Computed values

| Formula | Space group | Case | Functional | Surface energy relative to the bulk and H2 molecules [J/m²] |
|---|---|---|---|---|
| ordered Ge₀.₄Si₀.₆ | C2/m | (100) facet, hydrogen-terminated film, 17.1 Å thick | PET-OMat-S (machine-learned potential) | 0.230 |